| crystal | space group | theory | states at the Fermi level [per eV per atom] |
|---|---|---|---|
| Ba2IrCu | Amm2 | r²SCAN | 0.24 |
| BaMg9Rh2 | I41/amd | r²SCAN | 0.50 |
| tetragonal Al₂Ga₈Zn | P4/mmm | r²SCAN | 0.37 |
| tetragonal GeMn₆Si | P4/mmm | r²SCAN | 0.49 |